First-principles data

monoclinic Hf2GaSi (space group P2_1/m, no. 11) was studied in DFT-r2SCAN, where its density ρ equals 10.68 g/cm3, its ΔE vs. competing phases equals -19 meV atom⁻¹, its atomization energy per atom equals 5.81 eV per atom and its density of states at the Fermi level equals 0.38 per eV per atom.

Within r2SCAN+rVV10, Na3IrCl7 (space group Cm) is found to have a n(Ir 5d) per atom summed over filled states of 7.1, an occupied Ir 5d band centre relative to the VBM of -3.08 eV, a n(Cl 3p) per atom summed over filled states of 5.5 and an occupied Cl 3p band centre relative to the VBM of -2.33 eV.

Within DFT-r2SCAN, triclinic Hf2ON2 (space group P1, no. 1) is found to have an energy offset between the first and second valence bands of 0.02 eV.

Within HSE06 + spin-orbit coupling, ilmenite-type CuVO3 (space group R-3, no. 148) is found to have a ratio of electrical conductivity to relaxation time at 900 K without doping of 0.0046 ×10¹⁸ per Ω m s.

Within ωB97X, tetragonal Cs2MoOBr5 (space group I4mm, no. 107) is found to have a maximum spin magnetic moment on a single atom of 0.928 μ_B.

trigonal ZrWMoO8 (space group P3m1, no. 156) was studied in r2SCAN+rVV10 (remark: without LO-TO splitting), where its top zone-centre optical mode equals 1038 1/cm.

Within PBEsol+D3(BJ), rhombohedral In4Al3Sb6As (space group R3m, no. 160) is found to have a computed electronic band gap of 0.00 eV.

Within DFT-r2SCAN, trigonal Pd8Si (space group P-31m, no. 162) is found to have a density ρ of 11.15 g/cm3, a ΔE vs. competing phases of 85 meV atom⁻¹, an atomization energy per atom of 4.35 eV per atom and a density of states at the Fermi level of 1.21 per eV per atom.

Within r2SCAN+rVV10, cubic ScAs(100)/columbite CaNb2O6(100) is found to have a shortest film–substrate distance of 2.34 angstrom and an interfacial dipole of 3.19 eV.

Bi4SiSe7 (space group P-3m1) was studied in r2SCAN+rVV10, where its E_form equals -0.33 eV per atom.

Within DFT-r2SCAN, tetragonal La5CuZn4 (space group P4/mmm, no. 123) is found to have an electronic density of states at the Fermi level N(E_F) of 0.94 per eV per atom.

the tetragonal RuRhNi2 (100) surface (space group I-4m2, no. 119) (t_film = 5.4 Å) was studied in DFT-PBEsol, where its surface energy σ equals 2.97 J m⁻².

orthorhombic Zr3BN (space group Cmcm, no. 63) was studied in DFT-r2SCAN, where its reflectance at 450 nm equals 47 %, its reflectance at 550 nm equals 48 %, its reflectance at 633 nm equals 47 % and its reflectance at 650 nm equals 47 %.

Within r2SCAN + spin-orbit coupling, monoclinic Ca2O(SO4) (space group C2/m, no. 12) is found to have a magnitude of the valence-band spin splitting of 0.00 meV, a valence-band spin-splitting strength α_v of 0.00 eV Å, a conduction-band spin splitting Δ_c of 0.00 meV and a CB spin-splitting coefficient α of 0.00 eV Å.

Within r2SCAN with HSE06 band edges, the interface between HfSn and AlN(0001) (remark: this method failed its lab check) is found to have a barrier height Φ_Bn of 2.07 eV and a barrier height Φ_Bp of 3.54 eV.

Within r2SCAN+rVV10, the monoclinic ordered Y3GeTe1.5S0.5 (100) surface (space group C2/m, no. 12) (outermost layer Y, subsurface GeTe) is found to have a surface energy σ of 0.84 J m⁻².

Si(CN2)2 (space group Pn-3m) was studied in DFT-HSE06, where its computed minimum direct energy gap equals 5.57 eV.

monoclinic TlNiAu2O6 (space group C2/c, no. 15) was studied in r2SCAN+U, where its hole effective mass at 3° from the normal to the ab plane equals 1.4 m0, its b-axis hole effective mass equals 1.9 m0 and its effective mass of holes at 3° to the a-axis equals 3.8 m0.

Within r2SCAN+rVV10 shifted to the HSE06 gap, orthorhombic Ca3BiSb (space group Pmmn, no. 59) is found to have a RI at 589 nm (along a) of 4.09, a real part of the refractive index for E ∥ b at 589 nm of 4.19 and a RI at 589 nm (along c) of 4.31.

LaZr2Cu (space group P4mm) was studied in DFT-r2SCAN, where its 11 component of the elastic stiffness tensor in Voigt notation equals 124 GPa, its 12 component of the elastic stiffness tensor in Voigt notation equals 29.9 GPa, its 13 component of the elastic stiffness tensor in Voigt notation equals 55.7 GPa, its 33 component of the elastic stiffness tensor in Voigt notation equals 102 GPa, its 44 component of the elastic stiffness tensor in Voigt notation equals 34.1 GPa and its 66 component of the elastic stiffness tensor in Voigt notation equals 34.8 GPa.

The neutral point defect Cu_i in trigonal Cd3HgZn2Te6 (space group P3m1, no. 156) (36 atoms per supercell, pure elements as reference) was studied in DFT-HSE06 (remark: doubtful: it includes the strain energy of another functional's geometry), where its E_form equals 2.12 eV.

Within DFT-HSE06, the point defect S_O in amorphous zirconium-aluminum-oxygen (18.2 at.% Zr, 18.2 at.% Al and 63.6 at.% O) (remark: this method failed its lab check; a learned potential made the glass; the carrier often lies away from the defect) is found to have a site-to-site spread (1σ) of the (0/-1) transition level above the valence band maximum of 0.17 eV.

Within DFT-r2SCAN, monoclinic LaCoSn (space group C2/m, no. 12) is found to have a 44 component of the elastic stiffness tensor in Voigt notation of 45.6 GPa, a 55 component of the elastic stiffness tensor in Voigt notation of 19.5 GPa, a 66 component of the elastic stiffness tensor in Voigt notation of 43.7 GPa, a 15 component of the elastic stiffness tensor in Voigt notation of -1.4 GPa, a 25 component of the elastic stiffness tensor in Voigt notation of 8.4 GPa and a 35 component of the elastic stiffness tensor in Voigt notation of -13.4 GPa.

Within DFT-r2SCAN, orthorhombic Ba3WN4 (space group Pmn2_1, no. 31) is found to have an energy above the hull (EAH) of 84 meV atom⁻¹, an atomization energy per atom of 5.21 eV per atom, a density ρ of 6.05 g/cm3 and an energy of formation including the spin-orbit interaction of -1.050 eV per atom.